First-principles data

Within DFT (r2SCAN), Mn2Fe3Co6Ge (Immm) is found to have a cell volume of 276.5 Å³, a number of formula units Z of 2 and a volume per atom of 11.52 Å³. Within DFT (r2SCAN), AlTi2B2 (Cmmm) is found to have a unit cell volume (10 atoms) of 113.2 Å³. Within DFT-PBEsol, Ta2NiLa2Sr2N7 (Immm) is found to have a unit cell volume (Z = 2) of 435.7 Å³ and a volume per atom of 15.56 Å³. Within DFT (r2SCAN), Al3AuLa3Si2 (P-62m) is found to have a volume of the conventional unit cell (Z = 1) of 204.2 Å³.